DFT results

formula; symmetry; case; theory; remark; result
potassium hexafluorotantalate; #148; -; PET-MAD-S 1.6+D3(BJ) (machine-learned potential); -; formation enthalpy -3.50 eV per atom
Na3Sr3GaP4 (sodium strontium gallium phosphide); #186; -; r2SCAN and r2SCAN+rVV10; signs depend on the cell's orientation; "r33 (ionic) -0.85 pm/V; r13 (ionic) 0.69 pm/V; r51 (ionic) 0.54 pm/V"
NdPmO2Se; #156; -; r2SCAN shifted to the HSE06 gap; 4f levels left out; "direct absorption onset at α = 1 μm⁻¹ 4.08 eV; theoretical absorption onset energy minus bandgap 0.95 eV; direct absorption onset at α = 10 μm⁻¹ 4.60 eV; optical absorption coefficient for vertical transitions at a wavelength of 589 nm 0.00 per μm; ideal solar cell efficiency for a 0.5 μm thick absorber with direct absorption only 0.0 %"
C5H3ClCuN2O2; #7; -; r2SCAN+rVV10; -; V/N 11.7 Å³/atom
CuZn2AlS4; I-42m; S vacancy; DD-RSH-CAM; -; "transition level ε(+2/0) measured from the VBM 1.44 eV; transition level ε(+2/0) measured down from the CBM 2.50 eV; transition level ε(0/-1) measured from the VBM 3.10 eV; transition level ε(0/-1) measured down from the CBM 0.84 eV; transition level ε(-1/-2) measured from the VBM 3.68 eV; transition level ε(-1/-2) measured down from the CBM 0.25 eV"
NiSc2O4 (nickel scandium oxide); #91; neutral O monovacancy; r2SCAN+U; -; vacancy-induced Δμ_tot 0.00 Bohr magnetons
Na2ZnGe2S6; #9; -; r2SCAN; signs depend on the cell's orientation; "piezoelectric stress coefficient e11 0.16 C/m²; piezoelectric stress coefficient e12 0.11 C/m²; piezoelectric stress coefficient e13 0.21 C/m²; piezoelectric stress coefficient e15 -0.11 C/m²; piezoelectric stress coefficient e24 0.02 C/m²; piezoelectric stress coefficient e26 -0.12 C/m²"
Ru4Ga3Sn; P4/mmm; -; r2SCAN; -; "minimum Ru–Ga interatomic distance 2.62 angstrom; minimum Ru–Sn interatomic distance 2.67 angstrom"